IrCsF6 (R-3m); r2SCAN meta-GGA; unit cell volume (hexagonal axes): 439.2 Å³; number of atoms in the cell: 24
MoWSi4 (P-1); DFT (PBEsol); volume of the conventional unit cell (6 atoms): 80.01 Å³; volume per atom: 13.34 Å³